First-principles data

Compound & Space group & Case & Method & Result \\
\hline
sillimanite (Al2SiO5) & Pnma & Al on Si's site & HSE06 & transition level above valence band (0/-1) 1.50 eV; transition level below conduction band (0/-1) 5.57 eV \\
HgSb$_{2}$ & P-3m1 & - & HSE06 & computed band gap 0.00 eV \\
Cu3GaO6 & Pna21 & - & r2SCAN & largest atomic moment 0.94 μB; magnetisation 0.24 T \\
YAu$_{2}$ZnAl$_{2}$ & P-3m1 & - & r2SCAN & interband ε2 (3 eV) 18; interband ε2 (5 eV) 7.8 \\
Ag$_{7}$Te$_{3}$S & Cm & - & r2SCAN & computed band gap 0.00 eV \\
Ni$_{2}$MnIrO$_{8}$ & Cmmm & - & r²SCAN+U & interband ε2 (3 eV) 4.3; interband ε2 (5 eV) 5.7 \\
BaNd2CuO5 & P4/mbm & - & r2SCAN & rms displacement at 298 K (Ba, c) 0.085 Å; rms displacement at 298 K (Ba, perpendicular to c) 0.088 Å; rms displacement at 298 K (Nd, c) 0.068 Å; rms displacement at 298 K (Nd, perpendicular to c) 0.061 Å; rms displacement at 298 K (Cu, c) 0.057 Å; rms displacement at 298 K (Cu, perpendicular to c) 0.070 Å \\
FrCu2Cl3 & Cmcm & - & r²SCAN+rVV10 & energy above hull 22 meV/atom; density 5.02 g/cm³; formation energy with spin-orbit coupling -1.187 eV/atom \\
Cr3Ni2C & P4132 & (210) surface & r2SCAN & surface energy 2.39 J/m2 \\
TiCu$_{2}$P & I4$_{1}$/amd & (116) surface & r2SCAN & work function 4.51 eV \\
HfMoS$_{4}$ & Pm & - & rVV10 & density of states within about 0.2 eV of the Fermi level 0.613 states/eV per atom; shear modulus (Hill average) 25.86 GPa; Young's modulus (Hill average) 66.23 GPa; Poisson's ratio (Hill average) 0.281 \\
CuScZrSe$_{4}$ & Imma & - & r2SCAN & states at the Fermi level 0.015 per eV per atom \\
marcasite-type RuP2 & Pnnm & O on P's site, in the growth that favours it most & r²SCAN with HSE06 band edges & formation energy with Fermi level at valence band top (charge +1) 1.52 eV \\
CoNiGeSi & Pmc21 & - & SevenNet-0 (machine-learned potential) & shear modulus (Hill average) 43.67 GPa; Young's modulus (Hill average) 120.2 GPa; Poisson's ratio (Hill average) 0.376; longitudinal speed of sound in a polycrystal 5.518 km/s; transverse speed of sound in a polycrystal 2.461 km/s; elastic Debye temperature 355.5 K \\
LaNi$_{4}$Al & P-6m2 & - & r2SCAN & quadrupole coupling size (Al) 11.0 MHz; highest NQR line (Al) 3.31 MHz \\
TiPt & P2$_{1}$/m & - & r2SCAN & states at the Fermi level per eV per atom of its element (Ti 3d) 0.86; states at the Fermi level per eV per atom of its element (Pt 5d) 0.18 \\
As$_{4}$GeS$_{8}$ & F-43m & - & HSE06 & computed smallest direct gap 2.110 eV; median energy of the optical transitions 4.492 eV \\
Ru$_{2}$ZrGa & Fm-3m & - & r2SCAN & formation energy -0.60 eV/atom \\
Sc$_{4}$ZrZn$_{5}$ & P4/mmm & - & WC & density of states within about 0.2 eV of the Fermi level 0.942 states/eV per atom \\
Pt7Cu & Fm-3m & (110) surface, ending in half a plane of Pt over Pt3Cu & r2SCAN & surface energy 1.98 J/m2 \\
Zr$_{2}$Nb & C2/m & - & r2SCAN & colour CIELAB (L*) 78; colour CIELAB (a*) 2; colour CIELAB (b*) 1; colour CIELAB (C*) 2 \\
Pd$_{8}$AlGe$_{2}$ & Immm & - & r2SCAN & electrons per atom (filled shells, Pd 4d) 9.3; band centre from the Fermi level (filled shells, Pd 4d) -3.06 eV; electrons per atom (filled shells, Al 3p) 1.9; band centre from the Fermi level (filled shells, Al 3p) -3.98 eV; electrons per atom (filled shells, Ge 4s) 1.4; band centre from the Fermi level (filled shells, Ge 4s) -9.32 eV \\
dolomite CaMg(CO3)2 & R-3 & electrons & r²SCAN+SOC & Seebeck coefficient at 600 K (doping 1e+18 per cm³) -701 μV/K; Seebeck coefficient at 600 K (doping 1e+19 per cm³) -503 μV/K; Seebeck coefficient at 600 K (doping 1e+20 per cm³) -308 μV/K; Seebeck coefficient at 600 K (doping 1e+21 per cm³) -137 μV/K \\
InAlSe$_{3}$ & Cmc2$_{1}$ & - & r²SCAN+rVV10 & energy above hull 8 meV/atom; cohesive energy 3.74 eV/atom; density 4.90 g/cm³ \\